Simulation summary

When Ti8ON3 in P2/m (spin-orbit: if heavy) is calculated with r2SCAN, the r2SCAN logarithmically averaged phonon energy ħω_log, with the spin-orbit coupling correction if any is 33.3 meV and the electron–phonon coupling constant times mean square phonon energy (r2SCAN, including any spin–orbit correction) is 537 meV². When Sc7S8 in Fm-3m (spin-orbit: if heavy) is calculated with r2SCAN, the r2SCAN logarithmically averaged phonon energy ħω_log, with the spin-orbit coupling correction if any is 21.3 meV, the clean-limit London penetration depth (r2SCAN, with any spin-orbit correction) is 52 nm, the clean-limit coherence length (r2SCAN, with any SOC correction) is 1368 nm and the electron–phonon coupling constant times mean square phonon energy (r2SCAN, including any spin–orbit correction) is 232 meV².